Calculated properties

Task: estimate the r²SCAN+rVV10 with HSE06 band edges result for a KPrO2(10-14) (R-3m)/alumina(11-23) (R-3c) stack, coincidence cell 2 (remark: 4f levels left out).
Answer: barrier height for holes going from KPrO2 to Al2O3 0.639 eV and barrier height for electrons going from Al2O3 to KPrO2 -2.53 eV

Task: estimate the r²SCAN+rVV10 result for I-42d ZnSnAs2(100) on P-4m2 AlInP2(001) [zincblende (100)], fit 4 (remark: not checked against measurements).
Answer: barrier height for holes going from ZnSnAs2 to AlInP2 0.75 eV and barrier height for electrons going from AlInP2 to ZnSnAs2 -0.78 eV

Task: estimate the r²SCAN+rVV10 with HSE06 band edges result for an yttrium oxyorthogermanate (10-1) (C2/c)/vanadium pentoxide (001) (P2_1/m) stack.
Answer: barrier height for holes going from Y2GeO5 to V2O5 1.56 eV and barrier height for electrons going from V2O5 to Y2GeO5 4.59 eV

Q: What does r²SCAN+rVV10 with HSE06 band edges give for an YNiSb(100) (F-43m)/germanium(100) (Fd-3m) stack?
A: The barrier height for holes going from YNiSb to Ge is -0.14 eV and the barrier height for electrons going from Ge to YNiSb is -0.41 eV.

Task: estimate the r²SCAN+rVV10 with HSE06 band edges result for I41/amd ZrSiO4(100) on P42/mnm TiO2(110).
Answer: barrier height for holes going from ZrSiO4 to TiO2 -1.59 eV and barrier height for electrons going from TiO2 to ZrSiO4 1.52 eV

Q: What does DFT-HSE06 give for P-4m2 InGaSb2(001) [zincblende (100)] on I-42d CdSnAs2(100), fit 3 (remark: not checked against measurements)?
A: The barrier height for holes going from InGaSb2 to CdSnAs2 is 0.57 eV and the barrier height for electrons going from CdSnAs2 to InGaSb2 is 0.50 eV.

Task: estimate the r²SCAN+rVV10 with HSE06 band edges result for a Gd3NbO7(100) (Cmcm)/dicalcium silicide (011) (Pnma) stack (remark: 4f levels left out).
Answer: barrier height for holes going from Gd3NbO7 to Ca2Si -3.04 eV and barrier height for electrons going from Ca2Si to Gd3NbO7 0.539 eV

Q: What does r²SCAN+rVV10 with HSE06 band edges give for a HgCdTe2(112) (P-4m2) [zincblende (110)]/RbSmSe2(10-14) (R-3m) stack (remark: 4f levels left out)?
A: The barrier height for holes going from HgCdTe2 to RbSmSe2 is 0.59 eV and the barrier height for electrons going from RbSmSe2 to HgCdTe2 is -1.49 eV.

Task: estimate the r²SCAN+rVV10 with HSE06 band edges result for a CaO2H2(0001) (P-3m1)/GST124(0001) (R-3m) stack.
Answer: barrier height for holes going from CaO2H2 to GeSb2Te4 -1.46 eV and barrier height for electrons going from GeSb2Te4 to CaO2H2 4.45 eV

Q: What does r²SCAN+rVV10 with HSE06 band edges give for a magnesium silicon nitride (010) (Pna2_1)/silicon(110) (Fd-3m) stack?
A: The barrier height for holes going from MgSiN2 to Si is -2.61 eV and the barrier height for electrons going from Si to MgSiN2 is 1.87 eV.

Q: What does r²SCAN+rVV10 with HSE06 band edges give for a ruthenium monosilicide (110) (P2_13)/lanthanum aluminate (110) (Pm-3m) stack?
A: The barrier height for holes going from RuSi to LaAlO3 is 3.62 eV and the barrier height for electrons going from LaAlO3 to RuSi is -0.55 eV.

Task: estimate the r²SCAN+rVV10 with HSE06 band edges result for a chromium nitride (100) (Fm-3m)/SiGe(110) (F-43m) stack.
Answer: barrier height for holes going from CrN to SiGe -0.792 eV and barrier height for electrons going from SiGe to CrN -0.182 eV

Q: What does r²SCAN+rVV10 with HSE06 band edges give for a ScAuSn(110) (F-43m)/cadmium telluride (110) (F-43m) stack?
A: The barrier height for holes going from ScAuSn to CdTe is 1.43 eV and the barrier height for electrons going from CdTe to ScAuSn is 0.30 eV.

Q: What does r²SCAN+rVV10 with HSE06 band edges give for a Te3SeO8(001) (P-1)/CaNb2O4(011) (Pbcm) stack?
A: The barrier height for holes going from Te3SeO8 to CaNb2O4 is -2.46 eV and the barrier height for electrons going from CaNb2O4 to Te3SeO8 is -0.64 eV.

Q: What does r²SCAN+rVV10 with HSE06 band edges give for a scandium phosphate (100) (I4_1/amd)/molybdenum diselenide (0001) (P6_3/mmc) stack?
A: The barrier height for holes going from ScPO4 to MoSe2 is -3.62 eV and the barrier height for electrons going from MoSe2 to ScPO4 is 1.69 eV.

Q: What does r²SCAN+rVV10 with HSE06 band edges give for a praseodymium oxytelluride (101) (I4/mmm)/germanium(111) (Fd-3m) stack (remark: 4f levels left out)?
A: The barrier height for holes going from Pr2O2Te to Ge is 0.0137 eV and the barrier height for electrons going from Ge to Pr2O2Te is 1.59 eV.

Q: What does DFT-HSE06 give for a copper aluminum disulfide (103) (I-42d)/copper gallium sulfide (103) (I-42d) stack, coincidence cell 4 (remark: not checked against measurements)?
A: The barrier height for holes going from CuAlS2 to CuGaS2 is -0.24 eV and the barrier height for electrons going from CuGaS2 to CuAlS2 is 0.70 eV.

Q: What does r²SCAN+rVV10 with HSE06 band edges give for a strontium metasilicate (11-1) (C2/c)/KAgO(110) (I4/mmm) stack?
A: The barrier height for holes going from SrSiO3 to KAgO is -2.65 eV and the barrier height for electrons going from KAgO to SrSiO3 is 0.84 eV.

Q: What does r²SCAN+rVV10 with HSE06 band edges give for a calcium oxide (100) (Fm-3m)/zinc oxide (10-10) (P6_3mc) stack?
A: The barrier height for holes going from CaO to ZnO is 0.106 eV and the barrier height for electrons going from ZnO to CaO is 2.90 eV.

Task: estimate the r²SCAN+rVV10 result for an InGaP2(112) (P-4m2) [zincblende (110)]/zinc silicon arsenide (110) (I-42d) stack, coincidence cell 3 (remark: not checked against measurements).
Answer: barrier height for holes going from InGaP2 to ZnSiAs2 -0.22 eV and barrier height for electrons going from ZnSiAs2 to InGaP2 -0.16 eV

Q: What does r²SCAN+rVV10 with HSE06 band edges give for a rubidium calcium fluoride (110) (Pm-3m)/KHgF3(110) (Pm-3m) stack?
A: The barrier height for holes going from RbCaF3 to KHgF3 is -2.39 eV and the barrier height for electrons going from KHgF3 to RbCaF3 is 4.16 eV.

Task: estimate the r²SCAN+rVV10 with HSE06 band edges result for a SrZn2As2(10-11) (P-3m1)/CaCd2As2(10-11) (P-3m1) stack.
Answer: barrier height for holes going from SrZn2As2 to CaCd2As2 0.0577 eV and barrier height for electrons going from CaCd2As2 to SrZn2As2 0.240 eV

Q: What does r²SCAN+rVV10 with HSE06 band edges give for a barium orthostannate (001) (I4/mmm)/indium phosphide (100) (F-43m) stack?
A: The barrier height for holes going from Ba2SnO4 to InP is -1.94 eV and the barrier height for electrons going from InP to Ba2SnO4 is 1.10 eV.

Q: What does r²SCAN+rVV10 with HSE06 band edges give for a Rb2CaH4(001) (I4/mmm)/molybdenum disulfide (0001) (P6_3/mmc) stack?
A: The barrier height for holes going from Rb2CaH4 to MoS2 is 0.131 eV and the barrier height for electrons going from MoS2 to Rb2CaH4 is 3.11 eV.